First-principles data

| Compound | Symmetry | Functional | Result |
|---|---|---|---|
| Br6CaPu2 | C2/m | r2SCAN+rVV10 | VB effective density of states at room temperature 1.5e+21 per cm³; ΔE to next VB (same spin) 0.00 eV |
| cubic SiGe(110) on top of cubic Y2O3(110) | - | r2SCAN+rVV10 with HSE06 band edges | VBM of the film relative to the substrate 3.66 eV; CBM of the film relative to the substrate -1.02 eV |